Computed values

At the r2SCAN+rVV10 level, Zn₂CuGaSe₄ (Amm2) (remark: doubtful: it includes the strain energy of another functional's geometry) shows an energy difference ΔE with respect to the I4̄2m ordered configuration of 46.05 meV atom⁻¹.